{"compound": "R3̄m PdCoO₂(0001)/Pm3̄m Sc₃InN(100) stack, fit 3", "method": "r²SCAN+rVV10", "W_sep [J m⁻²]": 5.44, "d_min (film–substrate) [Å]": 2.00, "work function difference (PdCoO₂ minus Sc₃InN) [eV]": 4.50}
{"compound": "Be1 Cl4 Li2", "space_group": "I4̄2m", "method": "r²SCAN", "lithium electric field gradient (Vzz) [×10²¹ V/m²]": 0.027, "EFG asymmetry (Li)": 0.00, "Li NQCC (absolute value) [MHz]": 0.026, "highest Li NQR frequency [MHz]": 0.013, "beryllium electric field gradient (Vzz) [×10²¹ V/m²]": 0.01, "EFG asymmetry (Be)": 0.00}
{"compound": "Ba2 Hf1 O6 Zr1", "space_group": "Fm3̄m", "system": "biaxially strained by -3% in the (001) plane, cell otherwise fixed", "method": "BEEF-vdW", "lowest q = 0 optical phonon frequency ν_opt (minus sign if imaginary) [1/cm]": -97.94}
{"compound": "Ga2 Ta1 Zr3", "space_group": "Fmm2", "method": "r²SCAN", "C11 [GPa]": 240, "C12 [GPa]": 90.0, "C13 [GPa]": 85.4, "C22 [GPa]": 222, "C23 [GPa]": 70.0, "C33 [GPa]": 234}
{"compound": "Tb3FeGaS7", "space_group": "P63", "method": "r²SCAN", "electron effective mass m* [m₀]": 5.20}
{"compound": "Ba4Te3F2", "space_group": "C2/m", "method": "r²SCAN+rVV10", "electron effective mass along [010] [m₀]": 0.28, "effective electron mass at 13° to the a direction [m₀]": 0.53, "electron effective mass at 13° from the normal to the ab plane [m₀]": 1.5}
{"compound": "Ba4 Cu1 Mn1 Si6", "space_group": "Fmm2", "method": "SevenNet-0 (machine-learned potential)", "remark": "not the ground state", "bulk modulus B0 [GPa]": 45}
{"compound": "P3121 GeO2(01-11) on Ia-3 Ho2O3(100), fit 2", "method": "r²SCAN+rVV10 with HSE06 band edges", "remark": "4f levels left out", "barrier height for holes going from GeO₂ to Ho₂O₃ [eV]": -2.75, "barrier height for electrons going from Ho₂O₃ to GeO₂ [eV]": -2.86}
{"compound": "C₁₂H₁₈Mn₃N₄O₁₈", "space_group": "P1̄", "method": "r²SCAN+U+rVV10", "Curie–Weiss temperature [K]": -10}
{"compound": "Co1 P1 W1", "space_group": "Pnma", "method": "r²SCAN", "number of 5d electrons per tungsten atom in filled states": 5.2, "mean energy of the filled tungsten 5d states measured from the Fermi level [eV]": -3.55, "number of 3d electrons per cobalt atom in filled states": 8.0, "mean energy of the filled cobalt 3d states measured from the Fermi level [eV]": -2.57, "number of 3p electrons per phosphorus atom in filled states": 3.6, "mean energy of the filled phosphorus 3p states measured from the Fermi level [eV]": -6.32}
{"compound": "B2 Rh1 Ta1", "space_group": "Pnma", "method": "r²SCAN", "reflectivity at 450 nm [%]": 51, "reflectivity at 550 nm [%]": 57, "reflectivity at 633 nm [%]": 59, "reflectivity at 650 nm [%]": 58}
{"compound": "ZrNbW4", "space_group": "F-43m", "system": "neutral Zr vacancy, 24-atom cell", "method": "MS-PBEl", "DOS within ~0.4 eV of EF [states/eV per atom]": 0.562}